| Formula | Space group | Theory | Result |
|---|---|---|---|
| BaSnS3 | C2/c | r2SCAN+rVV10 | cell volume V (20 atoms) 512.4 Å³ |
| AgCu5I6 | P3m1 | r2SCAN+rVV10 | cell volume V 324.7 Å³; number of atoms in the cell 12 |